Compound	Symmetry	Theory	Remark	Result
C₉H₈Br₂O₃	P2₁, no. 4	r2SCAN+rVV10 shifted to the HSE06 gap	-	absorption threshold for vertical transitions at α = 1 μm⁻¹ 3.43 eV; computed E_onset − E_g 0.19 eV; absorption threshold for vertical transitions at α = 10 μm⁻¹ 3.75 eV; absorption coefficient at 589 nm from direct transitions 0.00 per μm; ideal solar cell efficiency for a 0.5 μm thick absorber with direct absorption only 1.5 %
hexagonal MoTe₂(0001) with a fcc Pb(111) overlayer	-	r2SCAN+rVV10 with HSE06 band edges	this method failed a lab check: a barrier's change between two metals on one substrate	electron injection barrier 0.26 eV; hole injection barrier 0.94 eV